{"compound": "L12 NaPb₃", "system": "(110) surface plane, 2 Pb termination above NaPb and, on the other side, NaPb termination above 2 Pb", "method": "r2SCAN", "mean E_surf [J m⁻²]": 0.40, "average isotropic surface stress (positive = tensile) [N/m]": 0.4}
{"compound": "strontium iridium phosphide SrIrP", "space_group": "P2₁3", "system": "(111) surface plane, Sr termination above P and, on the other side, Ir termination above 3 P", "method": "r2SCAN", "mean E_surf [J m⁻²]": 1.31, "average isotropic surface stress (positive = tensile) [N/m]": 0.2}
{"compound": "Heusler InMgNi₂", "system": "(100) surface plane, 2 Ni termination above MgIn and, on the other side, MgIn termination above 2 Ni", "method": "r2SCAN", "mean E_surf [J m⁻²]": 1.79, "average isotropic surface stress (positive = tensile) [N/m]": 1.4}